First-principles data

Calculations on tetragonal MoTiLiO$_{4}$ (space group P4$_{1}$22) with r2SCAN+U with independent particles and r2SCAN+U's gap, at long wavelengths yield a long-wavelength birefringence in the independent-particle approximation of 0.009 and an independent-particle refractive index in the long-wavelength limit of 2.27.

Calculations on trigonal GaAsHI (space group P3m1) with r2SCAN with independent particles and HSE06's gap, at long wavelengths yield a long-wavelength birefringence in the independent-particle approximation of 0.186 and an independent-particle refractive index in the long-wavelength limit of 2.51.

With r2SCAN with independent particles and HSE06's gap, at long wavelengths, we obtain for β-tellurium(VI) oxide a long-wavelength birefringence in the independent-particle approximation of 0.032 and an independent-particle refractive index in the long-wavelength limit of 2.16.

Calculations on rock-salt magnesium selenide (space group Fm$\bar{3}$m) with r2SCAN with independent particles and HSE06's gap, at long wavelengths yield a long-wavelength birefringence in the independent-particle approximation of 0.000 and an independent-particle refractive index in the long-wavelength limit of 2.43. In the lab, MgSe (Fm-3m) shows a refractive index of 2.44 (rock salt, at 589 nm).